Simulation summary

formula & space group & case & functional & result \\
\hline
AgScS2 & I-42d & - & PET-MAD-S 1.6 (machine-learned potential) & modulus of rigidity (Hill average) 7.39 GPa; Hill Young's modulus EH 21.24 GPa; single-crystal elastic constant C11 61.82 GPa; single-crystal elastic constant C12 51.61 GPa; single-crystal elastic constant C13 53.54 GPa; single-crystal elastic constant C33 64.10 GPa \\
LiAlSn & F-43m & on the lattice of LiAlGe & PET-OMAD-S (machine-learned potential) & modulus of rigidity (Hill average) 33.01 GPa; Hill Young's modulus EH 89.68 GPa; single-crystal elastic constant C11 135.5 GPa; single-crystal elastic constant C12 90.43 GPa; single-crystal elastic constant C44 42.62 GPa; Poisson's ratio (Voigt–Reuss–Hill average) 0.358 \\